Calculated properties

| Compound | Space group | Functional | Remark | Result |
|---|---|---|---|---|
| CdTbCsSe3 | No. 63 | r2SCAN+rVV10 | 4f levels left out | computed slope of the minimum direct gap vs. ln(V/V_0) -1.01 eV; bulk modulus B 25.8 GPa |
| Ca(SCN)2 (calcium thiocyanate) | No. 15 | DFT (r2SCAN) | - | computed slope of the minimum direct gap vs. ln(V/V_0) 0.74 eV; bulk modulus B 30.0 GPa |
| CuV2O6 (copper(II) metavanadate) | No. 2 | DFT (r2SCAN) | - | computed slope of the minimum direct gap vs. ln(V/V_0) 1.23 eV; volume dependence of the magnetic moment, ∂ln m/∂ln V 0.09; bulk modulus B 14.1 GPa |
| Al5Sb3Te3 | No. 25 | r2SCAN+rVV10 | - | computed slope of the minimum direct gap vs. ln(V/V_0) 1.72 eV; bulk modulus B 41.3 GPa |
| CrCuSrS3 | No. 11 | DFT (r2SCAN) | - | computed slope of the minimum direct gap vs. ln(V/V_0) -1.01 eV; volume dependence of the magnetic moment, ∂ln m/∂ln V 0.30; bulk modulus B 64.3 GPa |
| C12H14N4S2 | P-1 | r2SCAN+rVV10 | - | computed slope of the minimum direct gap vs. ln(V/V_0) 1.27 eV; bulk modulus B 11.0 GPa |
| Cs2Bi2MnS5 | Pnma | r2SCAN+rVV10 | - | computed slope of the minimum direct gap vs. ln(V/V_0) -0.30 eV; volume dependence of the magnetic moment, ∂ln m/∂ln V 0.04; bulk modulus B 33.1 GPa |
| AgAu2PS4 | I222 | r2SCAN+rVV10 | - | computed slope of the minimum direct gap vs. ln(V/V_0) 4.43 eV; bulk modulus B 27.0 GPa |